formula, space group, system, method, result
La₆SbTe₃S₂ (010) surface, C2/m, t_film = 6.5 Å, DFT-r2SCAN, mean distance to the nearest neighbour 3.036 Å; distance between the film's outermost nuclei 4.841 Å; shortest distance between two atoms 2.937 Å
AlZn₂Au₂ (100) surface, Cmc2₁, t_film = 8.7 Å, DFT-PBEsol, mean distance to the nearest neighbour 2.629 Å; distance between the film's outermost nuclei 6.723 Å; shortest distance between two atoms 2.576 Å
IrCsS₂ (112̄0) surface, P6₃/mmc, t_film = 5.6 Å, DFT-r2SCAN, mean distance to the nearest neighbour 2.600 Å; distance between the film's outermost nuclei 5.312 Å; shortest distance between two atoms 2.289 Å
Al₂CoTi (112̄0) surface, R3m, t_film = 7.1 Å, DFT-r2SCAN, mean distance to the nearest neighbour 2.416 Å; distance between the film's outermost nuclei 5.906 Å; shortest distance between two atoms 2.220 Å
ZnIr₂Y₃, P4/mmm, cell parameters taken from Y₃Ir₂Au, DFT-r2SCAN, mean distance to the nearest neighbour 2.976 Å; mean distance from the Zn site to its 14 nearest neighbours 3.274 Å
Ru₃Sc₃BP₂ (101̄0) surface, P6̄2m, t_film = 5.6 Å, DFT-r2SCAN, mean distance to the nearest neighbour 2.417 Å; distance between the film's outermost nuclei 4.207 Å; shortest distance between two atoms 2.278 Å
RhNi3, I4/mmm, "(100) surface, 3.5 Å film", DFT-PBEsol, mean distance to the nearest neighbour 2.397 Å; distance between the film's outermost nuclei 1.822 Å; shortest distance between two atoms 2.371 Å
InTa₄MgC₂, P6̄m2, cell parameters taken from MgZr₄InC₂, DFT-r2SCAN, mean distance to the nearest neighbour 2.487 Å; mean distance from the Ta site to its 3 nearest neighbours 2.224 Å
Ag₈Y₃ (001) surface, C2/m, t_film = 10.9 Å, DFT-r2SCAN, mean distance to the nearest neighbour 2.917 Å; distance between the film's outermost nuclei 9.305 Å; shortest distance between two atoms 2.876 Å
ordered Sc₀.₈₇₅Ga₀.₁₂₅N, I4/mmm, cell parameters taken from Sc₇InN₈, DFT-HSE06, mean distance to the nearest neighbour 2.230 Å; mean distance from the Ga site to its 6 nearest neighbours 2.239 Å
ZnPb₄S₃Se₂, R3m, cell parameters taken from Pb₄CdS₃Se₂, DFT-HSE06, mean distance to the nearest neighbour 2.828 Å; mean distance from the Zn site to its 6 nearest neighbours 2.793 Å
PtAgCu3, R3m, on the lattice of NiAgCu3, DFT-r2SCAN, mean distance to the nearest neighbour 2.507 Å; mean distance from the Pt site to its 12 nearest neighbours 2.674 Å